{"compound": "Pt3PdGe2(110) surface", "space_group": "Pmc2_1, orthorhombic", "system": "9.9 Å thick", "method": "MACE-MPA-0 (machine-learned potential)", "γ_surf [J/m2]": 1.20}
{"compound": "SrRhIrP2", "space_group": "P3221", "method": "r²SCAN", "hole effective mass mh* in the (001) plane [m_e]": 1.2, "m*h,∥c [m_e]": 0.52}
{"compound": "InTiZr3", "space_group": "Cmcm, orthorhombic", "method": "r²SCAN", "remark": "metallic, and in good metals electrons carry most of the heat", "K/μ": 2.40, "longitudinal sound velocity [km/s]": 4.81, "transverse sound velocity [km/s]": 2.49, "average sound velocity [km/s]": 2.79, "Debye temperature (ΘD) [K]": 298, "minimum lattice thermal conductivity κ_min [W/mK]": 0.70}
{"compound": "BaZnGa2Al", "space_group": "I-4m2", "method": "r²SCAN", "atomic volume [Å³ per atom]": 22.1}
{"compound": "RuCrF6", "space_group": "R-3, rhombohedral", "method": "r2SCAN+U", "Curie temp. [K]": 103, "mean-field transition temperature TMF [K]": 134, "paramagnetic Curie–Weiss temperature [K]": -46, "magnon bandwidth [meV]": 62, "spin wave stiffness D [meV Å²]": 191, "A_exch [pJ/m]": 1.6}
{"compound": "Ga4GeSb2Te", "space_group": "I-42m, tetragonal", "method": "r2SCAN+rVV10", "average on-site force constant of Ga [N/m]": 127, "average on-site force constant of Ge [N/m]": 173, "average on-site force constant of Sb [N/m]": 158, "average on-site force constant of Te [N/m]": 108}
{"compound": "Ge3AsP2", "space_group": "C2/m", "method": "r2SCAN+rVV10", "stiffness matrix element C44 [GPa]": 26.2, "stiffness matrix element C55 [GPa]": 25.2, "stiffness matrix element C66 [GPa]": 36.8, "stiffness matrix element C15 [GPa]": 18.5, "stiffness matrix element C25 [GPa]": 9.9, "stiffness matrix element C35 [GPa]": 22.2}
{"compound": "AgIn2SbTe2", "space_group": "Cmc21", "method": "r2SCAN+rVV10", "K/μ": 2.89, "longitudinal sound velocity [km/s]": 3.17, "transverse sound velocity [km/s]": 1.54, "average sound velocity [km/s]": 1.73, "Debye temperature (ΘD) [K]": 159, "minimum lattice thermal conductivity κ_min [W/mK]": 0.33}